Computed values

compound & symmetry & method & result \\
\hline
tetragonal Hf₂ZrPbO₈ & No. 111 & DFT (r2SCAN) & cell volume 136.2 Å³; number of atoms in the cell 12 \\
monoclinic Al₆Ga₂Te₃Se₅ & No. 6 & PBE+D3(BJ) & cell volume 427.8 Å³; number of formula units Z 1 \\
InGa3Tl2P6 & P-4m2 & PET-OMAD-S (machine-learned potential) & cell volume 277.8 Å³; number of formula units Z 1 \\
orthorhombic LaOI & No. 44 & r²SCAN+rVV10 & cell volume (Z = 42) 3367 Å³ \\
rhombohedral Zr₂W₃Re & No. 166 & DFT (r2SCAN) & cell volume (hexagonal axes, 18 atoms) 327.8 Å³ \\
monoclinic Mn₄Co₂ZnGa & No. 5 & DFT (r2SCAN) & cell volume 415.4 Å³; number of atoms in the cell 32 \\
rhombohedral RbNa₂Au₃Sb₂ & No. 166 & HSE12 & cell volume (hexagonal axes, 24 atoms) 663.6 Å³; volume per atom 27.65 Å³ \\
orthorhombic Na₂PtSe₂ & No. 36 & rev-vdW-DF2 & cell volume 451.2 Å³; number of atoms in the cell 20; volume per atom 22.56 Å³ \\